DFT results

| formula | space group | theory | cell volume (hexagonal axes, 24 atoms) [Å³] |
|---|---|---|---|
| SnZn3Se2Te2 | R3m | r2SCAN+rVV10 | 661.6 |